Simulation summary

| compound | space group | system | functional | remark | result |
|---|---|---|---|---|---|
| Ba2HfTiO6 | P4mm | electrons | r2SCAN + spin-orbit coupling | - | Seebeck coefficient at 900 K (doping 1e+18 per cm³) -672 μV/K; Seebeck coefficient at 900 K (doping 1e+19 per cm³) -474 μV/K; Seebeck coefficient at 900 K (doping 1e+20 per cm³) -281 μV/K; Seebeck coefficient at 900 K (doping 1e+21 per cm³) -126 μV/K |
| zeta′-Au5Sn | - | - | r2SCAN meta-GGA | without LO-TO splitting | top optical phonon 133 cm⁻¹ |